Calculated properties

[DFT-PBEsol] Ni5AgCu4Bi2 (Cm, no. 8): unit cell volume = 323.9 Å³, number of atoms in the cell = 24
[DFT-PBEsol] ordered BaZn0.5Cd0.5 (Imm2, no. 44): volume of the unit cell = 257.8 Å³, number of atoms in the cell = 8, volume per atom = 32.22 Å³
[DFT-r2SCAN] HfCuGe (P4/nmm, no. 129): conventional cell volume = 95.05 Å³, number of atoms in the cell = 6
[r2SCAN+rVV10] NaTlThCl6 (P-31c): unit-cell volume (18 atoms) = 577.1 Å³, volume per atom = 32.06 Å³
[DFT-r2SCAN] t-hafnium(IV) oxide: volume of the unit cell (Z = 2) = 66.54 Å³
[MS1] CsBaCl3 (P4/mbm, no. 127): volume of the conventional unit cell (Z = 2) = 411.8 Å³
[DFT-HSE06] Ca3MgTi4O12 (Pm, no. 6): volume of the unit cell = 217.9 Å³, number of formula units Z = 1
[r2SCAN+D3(BJ)] Al3InO4Cl4 (Fmm2): cell volume V = 766.1 Å³, number of atoms in the cell = 48
[r2SCAN+rVV10] FeMoBr6 (Cc, no. 9): cell volume V = 886.1 Å³, number of formula units Z = 4
[optB86b-vdW] TeSe5 (C2, no. 5): unit-cell volume (Z = 2) = 317.5 Å³
[r2SCAN+rVV10] ZrSnTe (P4/nmm, no. 129): unit cell volume (6 atoms) = 145.5 Å³
[DFT-r2SCAN] Li8RhO6 (R-3, no. 148): unit-cell volume (hexagonal axes, 45 atoms) = 373.0 Å³, volume per atom = 8.290 Å³
[DFT-r2SCAN] stannite Cu2HgSnS4: volume of the conventional unit cell (Z = 2) = 341.4 Å³
[DFT-r2SCAN] Sc6FePd2 (P-62m): volume of the unit cell (9 atoms) = 181.9 Å³
[BEEF-vdW] LaRhP (I41md, no. 109): unit-cell volume = 250.0 Å³, number of atoms in the cell = 12, volume per atom = 20.84 Å³
[r2SCAN+rVV10] WCo2Ni (P4/mmm, no. 123): unit cell volume = 45.12 Å³, number of atoms in the cell = 4